Simulation summary

r²SCAN with HSE06 band edges run on VZn₃/ZnO(0001̄) metal-semiconductor junction (remark: this method failed its lab check) finished: electron barrier = 0.50 eV, hole barrier = 2.00 eV
r²SCAN+rVV10 with HSE06 band edges run on CuAl(101̄) [C2/m] deposited on AlP(100) [F4̄3m] (remark: this method failed a lab check: a barrier's change between two metals on one substrate) finished: electron barrier = 0.68 eV, hole barrier = 1.58 eV
r²SCAN with HSE06 band edges run on Pt₂Te₃/c-BN(110) metal-semiconductor junction (remark: this method failed its lab check) finished: electron barrier = 2.54 eV, hole barrier = 3.24 eV
r²SCAN+rVV10 with HSE06 band edges run on Pm-3m RuAl(100) on R-3m B6O(10-11) (remark: this method failed a lab check: a barrier's change between two metals on one substrate) finished: electron barrier = 1.43 eV, hole barrier = 1.37 eV
r²SCAN+rVV10 with HSE06 band edges run on Mg(101̄1) [P6₃/mmc] deposited on Ga₇Te₁₀(011̄2) [R32] (remark: this method failed a lab check: a barrier's change between two metals on one substrate) finished: electron barrier = 0.725 eV, hole barrier = 0.762 eV
r²SCAN with HSE06 band edges run on PdCoO₂/InP(001) metal-semiconductor junction (remark: this method failed a lab check: a barrier's change between two contacts on one III–V crystal; this method failed a lab check: a barrier's change between two nitrides or other such compounds on Si or Ge) finished: electron barrier = -0.08 eV, hole barrier = 1.42 eV
r²SCAN+rVV10 with HSE06 band edges run on Ru(0001) on top of Ta₂O₅(111) finished: electron barrier = 1.09 eV
r²SCAN with HSE06 band edges run on NiSi/AlGaN₂(0001̄) metal-semiconductor junction (remark: this method failed its lab check) finished: electron barrier = 1.19 eV, hole barrier = 2.99 eV
r²SCAN+rVV10 with HSE06 band edges run on Pnma Co2Si(100) on P41212 SiO2(001) (remark: this method failed a lab check: a barrier's change between two metals on one substrate) finished: electron barrier = 3.65 eV, hole barrier = 3.90 eV
r²SCAN with HSE06 band edges run on Os/BeTe(001) metal-semiconductor junction (remark: this method failed a lab check: a barrier's change between two contacts on one III–V crystal; this method failed a lab check: a barrier's change between two nitrides or other such compounds on Si or Ge) finished: electron barrier = 2.20 eV, hole barrier = 0.20 eV
r²SCAN with HSE06 band edges run on ScP on Si(001) (remark: this method failed its lab check) finished: electron barrier = 0.29 eV, hole barrier = 0.83 eV
HSE run on Si→Ga substitution at the PtSi(001)/Si(001) junction interface, 0.84×10¹⁴ atoms/cm² (remark: an idealized interface; the same calculation in r2SCAN failed its lab check) finished: electron barrier = 0.99 eV, hole barrier = 0.16 eV